Simulation summary

formula; space group; functional; result
PtTeIBr; P21/m; r2SCAN+rVV10; "unit cell volume (Z = 2) 222.6 Å³; volume per atom 27.82 Å³"
MnZnLa2O6; C2/m; r2SCAN+U; "volume of the unit cell 236.4 Å³; number of formula units Z 2"